Computed values

DFT-HSE06 run on Ca4SeS3 in Pm-3m finished: computed band gap = 3.3 eV
DD-RSH-CAM run on CaLa2MnO6 in R-3 finished: computed band gap = 5.0 eV
DFT-HSE06 run on SrCuMnS3 in P21/m finished: computed band gap = 0.2 eV
DFT-r2SCAN run on dimolybdenum nitride (Mo2N) in Pmm2 finished: computed band gap = 0.0 eV; vs measured: Mo2N (phase not stated): band gap 0 eV (a metal, no gap)
r2SCAN+rVV10 run on BaBiS2F in P4/nmm finished: computed band gap = 1.1 eV
DFT-r2SCAN run on ZrPtAl in P-62m (remark: doubtful: it relaxed to a cell whose proportions differ from the given one's by over 8%) finished: computed band gap = 0.0 eV
evGW0@r2SCAN run on PbFCl-type yttrium fluorosulfide finished: computed band gap = 3.0 eV
DFT-HSE06 run on Na2TlBiBr6 in R3 finished: computed band gap = 3.7 eV